Computed values

We ran r²SCAN+rVV10 on the GaLiSi2SeS (0001) surface (#164) and found that its surface ionization potential (IP) is 5.34 eV. We ran r²SCAN on the (310) surface of Ga-1212 (GaCu2PrSr2O7) (terminated by Ga over O, from the bulk band edges) (remark: 4f levels left out) and found that its surface ionization potential (IP) is 4.24 eV. We ran r²SCAN+rVV10 on the (110) surface of valentinite (Sb2O3) and found that its surface ionization potential (IP) is 5.38 eV. We ran HSE06 on the ordered inverse spinel Ga2MgO4 (110) surface (#91) (terminated by a half-occupied layer of Ga over MgGaO4 and Ga, from the bulk band edges) and found that its surface ionization potential (IP) is 7.53 eV. We ran TASK on the (110) surface of LaAuSn (F-43m) (9.7 Å film) and found that its surface ionization potential (IP) is 2.96 eV. When the SnSr2S5 (010) surface (#18) (terminated by S over SrS, from the bulk band edges) is calculated with r²SCAN, the surface ionization potential (IP) is 5.55 eV. When the SnTiO4 (010) surface (#65) is calculated with r²SCAN, the surface ionization potential (IP) is 7.46 eV. When the Hg2Ba2NaCsTe2Se2F2 (010) surface (#12) is calculated with r²SCAN, the surface ionization potential (IP) is 2.56 eV. We ran HSE06 on the wurtzite CdS (21-30) surface (terminated by CdS over CdS, from the bulk band edges) and found that its surface ionization potential (IP) is 6.68 eV. Measurements on CdS (P63mc) find a surface ionisation energy of 7.21 eV. When the PbAg2O2 (11-1) surface (#15) (terminated by a half-occupied layer of Ag over PbO, from the bulk band edges) is calculated with r²SCAN, the surface ionization potential (IP) is 4.79 eV. We ran r²SCAN on a thin film exposing the (10-10) face of TiTl2LiCl6 (about 12 Å thick (on the ordered crystal's own axes)) and found that its ionization potential (IP) is 4.64 eV. When the C16H15CdClN2O2S (010) surface (#2) (terminated by H over H (out of CH), C (out of CH), H, 3 H, H and 3 C, from the bulk band edges) is calculated with HSE06, the surface ionization potential (IP) is 5.34 eV. We ran r²SCAN on the (011) surface of Ba6Bi2Te3O18 (Immm) (ending in Ba over O and 2 O, from the bulk band edges) and found that its surface ionization potential (IP) is 3.94 eV. When the Sc2TeSe2 (011) surface (#71) is calculated with r²SCAN+rVV10, the surface ionization potential (IP) is 5.75 eV. When the (110) surface of ZnGaAlTe4 (I-4) (ending in half a plane of GaTe2 over Te, from the bulk band edges) is calculated with r²SCAN+rVV10, the surface ionization potential (IP) is 5.86 eV. When the (010) surface of Ba2GeP2 (P21/c) (ending in Ba over Ba and 2 P, from the bulk band edges) is calculated with HSE06, the surface ionization potential (IP) is 2.65 eV.